DFT results

We ran r²SCAN on half-Heusler HfCoBi in F-43m and found that its strongest infrared line is 219 cm-1, its strongest infrared line's intensity is 1356 km/mol, its total infrared intensity is 1370 km/mol and its highest polar longitudinal frequency is 264 cm-1.
We ran r²SCAN on SrHfV2O8 in C2/m and found that its strongest infrared line is 703 cm-1, its strongest infrared line's intensity is 3914 km/mol, its total infrared intensity is 12760 km/mol and its highest polar longitudinal frequency is 995 cm-1.